Simulation summary

triclinic SrBi<sub>2</sub>B<sub>4</sub>O<sub>10</sub> (space group P-1) was studied in r2SCAN meta-GGA, where its ΔE<sub>f</sub> equals -2.4 eV atom⁻¹.